tantalum disulphide (TaS2) (#166)
functional: r2SCAN+rVV10
density of states within about 0.4 eV of the Fermi level: 0.459 states/eV per atom

Fe4Pt2Pd5Ni5 (#8)
functional: HSE06 hybrid DFT
density of states within about 0.4 eV of the Fermi level: 0.280 states/eV per atom
spin polarisation near the Fermi level: -29.56 %
largest spin moment on one atom: 3.642 μB

manganese ditelluride (MnTe2) (#63), neutral vacant Mn site, 24-atom host supercell
functional: rVV10
density of states within about 0.4 eV of the Fermi level: 0.391 states/eV per atom
spin polarisation near the Fermi level: 8.60 %
net spin moment of the cell: 3.226 μB
largest spin moment on one atom: 3.214 μB

CuAu-type NbIr, Re dopant on an Ir site, 1 of 16 replaced
functional: DFT (PBEsol)
density of states within about 0.4 eV of the Fermi level: 0.858 states/eV per atom

Hf3V2Se9Te (#156), neutral Hf-on-vanadium antisite defect (next to 3 Se and 3 Te), 45-atom host supercell
functional: rVV10
remark: doubtful
density of states within about 0.4 eV of the Fermi level: 0.391 states/eV per atom
spin polarisation near the Fermi level: 61.68 %
net spin moment of the cell: 5.732 μB

Sc3BiSbTe (P2/m), 1 + 1 superlattice
functional: AM05
density of states within about 0.4 eV of the Fermi level: 0.457 states/eV per atom

uranium trialuminide (UAl3) (#221)
functional: PBEsol+SOC
density of states within about 0.4 eV of the Fermi level: 1.436 states/eV per atom
largest spin moment on one atom: 1.667 μB
largest orbital moment on one atom, in size: 1.742 μB

D88 pentatitanium trisilicide, Sb dopant on a Ti site (15-fold site), 1 of 20 replaced
functional: HISS
density of states within about 0.4 eV of the Fermi level: 0.415 states/eV per atom

ScNbC2 (P63/mmc)
functional: TPSS
density of states within about 0.4 eV of the Fermi level: 0.273 states/eV per atom

MnGe2 (#69)
functional: r2SCAN meta-GGA
density of states within about 0.4 eV of the Fermi level: 0.545 states/eV per atom
spin polarisation near the Fermi level: -20.64 %
largest spin moment on one atom: 3.398 μB

arsenic(II) sulfide (AsS) (#36), P = 4.5 GPa
functional: rev-vdW-DF2
density of states within about 0.4 eV of the Fermi level: 0.333 states/eV per atom
enthalpy relative to the C2/c structure: 134.4 meV/atom

Ti3VNiZn (#44)
functional: r2SCAN meta-GGA
density of states within about 0.4 eV of the Fermi level: 0.918 states/eV per atom
highest zone-centre vibration of the computed cell: 313.9 cm⁻¹

Cd9InSb2 (#164)
functional: r2SCAN+rVV10
density of states within about 0.4 eV of the Fermi level: 0.313 states/eV per atom

CaLa2SbN (#123), neutral O in an interstitial position, 30-atom host supercell
functional: HSE06 hybrid DFT
density of states within about 0.4 eV of the Fermi level: 0.491 states/eV per atom

Zr2Fe8SiGe3 (#38), ISPIN = 1
functional: HISS
density of states within about 0.4 eV of the Fermi level: 0.372 states/eV per atom
energy relative to the ferromagnetic start: 1966 meV per Fe atom

Ba5SnGe2 (#69), Rb dopant on a Ba site (14-fold site), 1 of 20 replaced
functional: r2SCAN+D3(BJ)-ATM
density of states within about 0.4 eV of the Fermi level: 0.518 states/eV per atom